When tavorite-type LiAl(PO4)F is calculated with r2SCAN shifted to the HSE06 gap, the principal refractive index at 589 nm (50° from b) is 1.57, the refractive index at 589 nm at 8° to the c axis is 1.57 and the refractive index at 589 nm in a direction 35° from the a axis is 1.58.

When K2CaZrSe4 (space group P2/m) is calculated with r2SCAN+rVV10 shifted to the HSE06 gap, the refractive index at 589 nm at 39° to the c axis is 2.49, the RI at 589 nm (along b) is 2.78 and the refractive index at 589 nm in a direction 22° from the a axis is 2.84.